Computed values

formula	symmetry	theory	remark	result
spinel CdS4Yb2	-	r2SCAN0	-	cell volume V (56 atoms) 1365 Å³
cubic B6Nd	Pm-3m, cubic	r²SCAN	-	cell volume V 70.35 Å³; number of atoms in the cell 7
tetragonal GeO4Ti	I41md, tetragonal	r2SCAN+rVV10	-	cell volume V (Z = 4) 235.7 Å³
monoclinic AlS2Tl	C2/c, monoclinic	r²SCAN	-	cell volume V (Z = 16) 1604 Å³
ilmenite CdO3Sn	R-3, rhombohedral	PET-OMAD-S (machine-learned potential)	-	cell volume V (hexagonal axes, 30 atoms) 390.3 Å³
orthorhombic Mg3PtZn	Pmmn, orthorhombic	r²SCAN	-	cell volume V 184.1 Å³; number of formula units Z 2
rhombohedral HfN2Sn	R-3m, rhombohedral	r²SCAN	-	cell volume V (hexagonal axes) 178.2 Å³; number of formula units Z 3; volume per atom 14.85 Å³
tetragonal Ba2F2Li2STe	P4mm, tetragonal	HSE	-	cell volume V (Z = 1) 178.0 Å³; volume per atom 22.25 Å³
orthorhombic Ag2La3Rh	Cmmm, orthorhombic	r²SCAN	-	cell volume V 620.2 Å³; number of atoms in the cell 24; volume per atom 25.84 Å³
β-oxygen (O)	-	SevenNet-0+D3(BJ) (machine-learned potential)	doubtful: it relaxed to a cell whose proportions differ from the given one's by over 8%	cell volume V (hexagonal axes, 6 atoms) 116.5 Å³
NiAlS2	I-42d	MACE-MPA-0 (machine-learned potential)	-	cell volume V 286.6 Å³; number of atoms in the cell 16; volume per atom 17.91 Å³
Na3V(SO4)3	R-3	r²SCAN	-	cell volume V (hexagonal axes) 1393 Å³; number of formula units Z 6
tetragonal OS	I4, tetragonal	r2SCAN+rVV10	-	cell volume V 1263 Å³; number of formula units Z 32
triclinic AtHO6Sr2	P1, triclinic	r²SCAN	-	cell volume V (10 atoms) 142.9 Å³
trigonal AlGaInP3	P3m1, trigonal	PET-MAD-S 1.6 (machine-learned potential)	-	cell volume V (Z = 1) 132.6 Å³; volume per atom 22.10 Å³
rhombohedral AlAs5In4	R3m, rhombohedral	HSE	-	cell volume V (hexagonal axes) 819.6 Å³; number of formula units Z 3